Calculations on CsLu2CuS4 in Cmcm with r2SCAN yield a formation energy relative to the convex hull of 26 meV atom⁻¹, a cohesive energy per atom of 4.96 eV atom⁻¹ and a calculated density of 6.02 g cm⁻³.

Calculations on orthorhombic Sr₂ZnP₂ in Cmc2₁, orthorhombic with r2SCAN+rVV10 yield a formation energy relative to the convex hull of 0.0 meV atom⁻¹, a cohesive energy per atom of 3.65 eV atom⁻¹ and a calculated density of 4.02 g cm⁻³.

Experiment gives Sr2SnS5 (orthorhombic) a density of 4 g/cm³ (X-ray density). With r2SCAN, we obtain for Sr2SnS5 in P21212 a formation energy relative to the convex hull of 10 meV atom⁻¹, a cohesive energy per atom of 4.15 eV atom⁻¹, a calculated density of 3.95 g cm⁻³ and a DFT+SOC formation energy of -1.448 eV atom⁻¹.

Calculations on C5H10ErNO8 in P21 with r2SCAN+rVV10 (remark: 4f levels left out) yield a formation energy relative to the convex hull of 120 meV atom⁻¹ and a calculated density of 2.87 g cm⁻³.

With r2SCAN+U, we obtain for monoclinic CeCrBO₅ in C2/c, monoclinic a formation energy relative to the convex hull of 91 meV atom⁻¹ and a calculated density of 5.69 g cm⁻³.

With r2SCAN+U+rVV10, we obtain for trigonal LiTlMoBr₆ in P3̄, trigonal a formation energy relative to the convex hull of 60 meV atom⁻¹, a calculated density of 4.99 g cm⁻³ and a DFT+SOC formation energy of -0.946 eV atom⁻¹.

With r2SCAN+rVV10, we obtain for orthorhombic K₂ZrSe₃ in Cmcm, orthorhombic a formation energy relative to the convex hull of 29 meV atom⁻¹, a cohesive energy per atom of 4.22 eV atom⁻¹ and a calculated density of 3.54 g cm⁻³.

Calculations on rhombohedral MgVI₆ in R3̄m, rhombohedral with r2SCAN+U+rVV10 yield a formation energy relative to the convex hull of 207 meV atom⁻¹, a calculated density of 3.38 g cm⁻³ and a DFT+SOC formation energy of -0.535 eV atom⁻¹.

With r2SCAN+U, we obtain for rhombohedral Na₂Mg₂Fe₂(SO₄)₃(SeO₄)₃ in R3, rhombohedral a formation energy relative to the convex hull of 5 meV atom⁻¹ and a calculated density of 3.17 g cm⁻³.

Calculations on NaHgMnCl5 in C2/c with r2SCAN+U+rVV10 yield a formation energy relative to the convex hull of 80 meV atom⁻¹, a calculated density of 3.66 g cm⁻³ and a DFT+SOC formation energy of -1.341 eV atom⁻¹.

With r2SCAN, we obtain for tetragonal SmPaGe₂O₈ in I4̄m2, tetragonal (remark: 4f levels left out) a formation energy relative to the convex hull of 30 meV atom⁻¹ and a calculated density of 6.70 g cm⁻³.

With r2SCAN+rVV10, we obtain for orthorhombic SiSF₂ in Pnna, orthorhombic a formation energy relative to the convex hull of 44 meV atom⁻¹, a cohesive energy per atom of 4.78 eV atom⁻¹ and a calculated density of 2.22 g cm⁻³.

With r2SCAN+rVV10, we obtain for rhombohedral Cs₂Ag₂HgCl₆ in R3̄m, rhombohedral a formation energy relative to the convex hull of 66 meV atom⁻¹, a cohesive energy per atom of 2.79 eV atom⁻¹, a calculated density of 4.40 g cm⁻³ and a DFT+SOC formation energy of -1.287 eV atom⁻¹.

Calculations on monoclinic Rb₂BiSbO₄ in C2, monoclinic with r2SCAN yield a formation energy relative to the convex hull of 7 meV atom⁻¹, a cohesive energy per atom of 3.76 eV atom⁻¹, a calculated density of 5.55 g cm⁻³ and a DFT+SOC formation energy of -1.501 eV atom⁻¹.

With r2SCAN+U, we obtain for orthorhombic Ni₂GaO₂(BO₃) in Pbam, orthorhombic a formation energy relative to the convex hull of 0.0 meV atom⁻¹ and a calculated density of 5.53 g cm⁻³.

With r2SCAN+rVV10, we obtain for monoclinic C₁₂H₄Cl₄S₄ in P2₁/c, monoclinic a formation energy relative to the convex hull of 248 meV atom⁻¹, a cohesive energy per atom of 4.94 eV atom⁻¹ and a calculated density of 2.00 g cm⁻³.